Calculated properties

With r²SCAN+rVV10, we obtain for monoclinic BiF₅ [#15] a unit cell volume of 356.9 Å³ and a number of formula units Z of 4. Calculations on hexagonal ordered Ta₂CSi₀.₅Ge₀.₅ [#187] with DFT (LDA) yield a conventional cell volume (8 atoms) of 108.6 Å³. With r²SCAN+rVV10, we obtain for rhombohedral CuBiS₂ [#166] a volume of the unit cell (hexagonal axes) of 320.5 Å³, a number of atoms in the cell of 12 and a volume per atom of 26.71 Å³. With r²SCAN+U, we obtain for monoclinic FeCa₂O₄ [#14] a conventional cell volume (14 atoms) of 167.4 Å³.